Calculated properties

DFT (r2SCAN) run on monoclinic YLuHf4C3N3 [P2/m, #10] finished: volume of the unit cell = 153.3 Å³, number of atoms in the cell = 12
HISS run on Ta2Mo [P4/mmm] finished: unit cell volume (6 atoms) = 102.2 Å³, volume per atom = 17.04 Å³
MACE-MPA-0 (machine-learned potential) run on hexagonal Co2Cu2GaSb [P-6m2, #187] finished: conventional cell volume = 80.32 Å³, number of formula units Z = 1
DFT (PBEsol) run on FeTe5 [Cmmm] finished: conventional cell volume = 330.2 Å³, number of formula units Z = 2
hybrid DFT (HSE06) run on Mn2CoGe [F-43m] (remark: doubtful: the run may have ended in a false, metastable or unconverged electronic or spin state) finished: cell volume V = 214.6 Å³, number of atoms in the cell = 16, volume per atom = 13.41 Å³
DFT (r2SCAN) run on tetragonal EuRe4B4 [P42212, #94] finished: volume of the conventional unit cell (18 atoms) = 232.9 Å³
PET-MAD-S 1.6 (machine-learned potential) run on Ti5Ru [P4/mmm] finished: conventional cell volume = 99.22 Å³, number of atoms in the cell = 6
DFT (PBEsol) run on rhombohedral BaPdZn2 [R-3m, #166] finished: unit cell volume (hexagonal axes, Z = 3) = 279.3 Å³
hybrid DFT (HSE06) run on TaMo3Pt2Co2 [Fmm2] finished: cell volume V = 450.8 Å³, number of formula units Z = 4
r2SCAN+rVV10 run on Pt2Sb3Te [P-3m1] finished: unit-cell volume = 287.3 Å³, number of atoms in the cell = 12, volume per atom = 23.94 Å³
DFT (r2SCAN) run on tetragonal SrHF (strontium hydride fluoride) [P4/nmm, #129] finished: unit cell volume (6 atoms) = 85.50 Å³
DFT (r2SCAN) run on orthorhombic Pd2PtSn2 [Cmc21, #36] finished: unit cell volume = 358.4 Å³, number of formula units Z = 4, volume per atom = 17.92 Å³
PET-OMat-S+D3(BJ) (machine-learned potential) run on tetragonal Al2CS [I-42d, #122] finished: unit-cell volume (Z = 4) = 241.3 Å³
rev-vdW-DF2 run on hcp rhenium finished: unit cell volume = 29.56 Å³, number of atoms in the cell = 2
r2SCAN+rVV10 run on trigonal RbNiSbF6 [P3, #143] (remark: doubtful: it relaxed to a cell whose proportions differ from the given one's by over 8%) finished: unit cell volume = 142.5 Å³, number of formula units Z = 1
r2SCAN+rVV10 run on monoclinic Tl2CdCl8 [C2/m, #12] finished: unit cell volume = 594.0 Å³, number of formula units Z = 2
r2SCAN+rVV10 run on Mg2ScCl7 [C2/m] finished: unit cell volume (40 atoms) = 939.2 Å³
DFT (r2SCAN) run on monoclinic Ni6ZnAl3 [P21/m, #11] finished: unit-cell volume (Z = 2) = 228.2 Å³
DFT (r2SCAN) run on cubic Tb2Hf2O7 [Fd-3m, #227] finished: conventional cell volume (88 atoms) = 1149 Å³, volume per atom = 13.06 Å³
DFT (r2SCAN) run on Cs5Nb12O32 [C2/m] finished: cell volume V (Z = 2) = 1681 Å³, volume per atom = 17.15 Å³
DFT (r2SCAN) run on cubic LiZrCu2 [Fm-3m, #225] finished: cell volume = 240.5 Å³, number of atoms in the cell = 16
PET-OMat-S (machine-learned potential) run on orthorhombic Ge9C [Imm2, #44] finished: unit cell volume = 421.8 Å³, number of formula units Z = 2, volume per atom = 21.09 Å³
DFT (PBEsol) run on CsRb2MnO4 [I-42m] finished: cell volume (16 atoms) = 336.5 Å³
DFT (PBEsol) run on chalcopyrite cadmium silicon diarsenide finished: cell volume V = 378.4 Å³, number of atoms in the cell = 16
DFT (r2SCAN) run on defect stannite ZnIn2Se4 [I-42m] finished: unit cell volume (Z = 2) = 386.0 Å³
DFT (PBEsol) run on rhombohedral BeSiAs2 [R3m, #160] finished: unit cell volume (hexagonal axes, 12 atoms) = 226.4 Å³
DFT (r2SCAN) run on orthorhombic Ni3Sb2 [Ibam, #72] finished: unit cell volume = 314.5 Å³, number of formula units Z = 4
MACE-MPA-0 (machine-learned potential) run on orthorhombic ScPt2Sn [Cmcm, #63] finished: volume of the conventional unit cell (16 atoms) = 302.5 Å³, volume per atom = 18.90 Å³
PET-MAD-S 1.6 (machine-learned potential) run on tetragonal TaVSe5 [I4mm, #107] finished: cell volume = 517.4 Å³, number of formula units Z = 2, volume per atom = 36.96 Å³
DFT (PBEsol) run on orthorhombic Mg2ZnGa5 [Cmmm, #65] finished: conventional cell volume (Z = 2) = 278.4 Å³
DFT (PBEsol) run on cubic Ba2ZrTiO6 [Fm-3m, #225] finished: volume of the unit cell = 544.6 Å³, number of formula units Z = 4
hybrid DFT (HSE06) run on triclinic Ca4SnN4 [P-1, #2] finished: unit-cell volume (Z = 2) = 298.6 Å³, volume per atom = 16.59 Å³